First-principles data

Q: What does rVV10 give for Ge2TeSe4S2 (No. 5) (-3% uniaxial strain along [010], other dimensions held)?
A: The lowest optical phonon at the zone centre (negative if imaginary) is 53.89 cm⁻¹.